Computed values

Ir1 Ru5 V2 (Amm2) | r2SCAN | conventional cell volume (Z = 2) 216.2 Å³
anti-K2NiF4-type Ca4Bi2O | HSEsol | conventional cell volume (Z = 2) 360.4 Å³